{"compound": "cubic TaW7", "space_group": "Pm-3, #200", "system": "hafnium on the tantalum site (Hf(Ta)), 1/8 substitution", "method": "r²SCAN+SOC", "remark": "doubtful", "average DOS within approximately ±0.4 eV of the Fermi level [states/eV per atom]": 0.489}
{"compound": "monoclinic Sr6S5", "space_group": "C2/m, #12", "method": "r²SCAN+rVV10", "energy above the convex hull [meV atom⁻¹]": 41, "cohesive energy (E_coh) [eV per atom]": 4.68, "calculated density [g/cm³]": 3.49}
{"compound": "hexagonal Sr3Ga2Al3", "space_group": "P63/mmc, #194", "method": "r2SCAN", "compression modulus [GPa]": 45}
{"compound": "Li4Y3BiS8", "space_group": "R-3m", "method": "r2SCAN", "energy above the convex hull [meV atom⁻¹]": 3, "cohesive energy (E_coh) [eV per atom]": 4.59, "calculated density [g/cm³]": 3.80, "formation energy with SOC [eV per atom]": -1.778}
{"compound": "tetragonal ZnTiN2", "space_group": "I-42d, #122", "method": "r2SCAN", "band center of the strongest IR absorption [cm-1]": 599, "integrated molar absorption coefficient of the strongest IR band [km/mol]": 3140, "total intensity of the IR-active modes [km/mol]": 5836, "wavenumber of the highest-lying longitudinal polar phonon [cm-1]": 818}
{"compound": "monoclinic LuYO2(O2)", "space_group": "Cm, #8", "method": "r2SCAN", "cell volume per atom [Å³/atom]": 12}
{"compound": "cubic spinel ZnAl2S4", "measured": "density 3.29 g/cm³ (spinel, calculated from lattice parameter)", "method": "r2SCAN", "energy above the convex hull [meV atom⁻¹]": 0.0, "cohesive energy (E_coh) [eV per atom]": 4.13, "calculated density [g/cm³]": 3.27}
{"compound": "tetragonal MnNi2Pt9", "space_group": "P4/mmm, #123", "method": "r2SCAN", "magnetization [T]": 0.55}
{"compound": "MgSb2Te4", "space_group": "R-3m", "method": "strained cells' stresses (r²SCAN+rVV10)", "longitudinal elastic constant cl (input to AMSET) [GPa]": 59}
{"compound": "trigonal ordered Sr0.25Ca0.75Cu", "space_group": "P3m1, #156", "method": "PET-OMAD-S (machine-learned potential)", "heat of formation [eV per atom]": -0.1}
{"compound": "rocksalt KI", "system": "Schottky defect (V_cation + V_anion)", "method": "RPA+ on r²SCAN's orbitals", "formation energy for well-separated, fully charged defects [eV]": 2.16}
{"compound": "Ta5Co", "space_group": "Cmmm", "method": "EAM (force field)", "cell volume per atom [Å³/atom]": 17}
{"compound": "orthorhombic Rb3TlTe2", "space_group": "Ibam, #72", "method": "r²SCAN+rVV10", "occupied Te 5s band center relative to the valence band maximum [eV]": -9.67, "Te 5p electron count per atom (filled states)": 5.0, "occupied Te 5p band center relative to the valence band maximum [eV]": -1.22}
{"compound": "monoclinic La6Ge2SiTe3", "space_group": "C2/m, #12", "method": "r²SCAN+rVV10", "heat of formation [eV per atom]": -1.4}
{"compound": "tetragonal BaNiRhP2", "space_group": "I-4m2, #119", "method": "HSE06", "remark": "without LO-TO splitting", "highest Γ-point phonon frequency [cm-1]": 367}
{"compound": "triclinic C12H28Cl2CuN4O10", "space_group": "P-1, #2", "method": "r²SCAN+rVV10", "mean atoms-in-molecules (AIM) basin volume for N [Å³]": 12.0, "mean atoms-in-molecules (AIM) basin volume for H [Å³]": 5.0, "mean atoms-in-molecules (AIM) basin volume for Cu [Å³]": 12.0, "mean atoms-in-molecules (AIM) basin volume for C [Å³]": 7.1, "mean atoms-in-molecules (AIM) basin volume for O [Å³]": 15.8, "mean atoms-in-molecules (AIM) basin volume for Cl [Å³]": 5.3}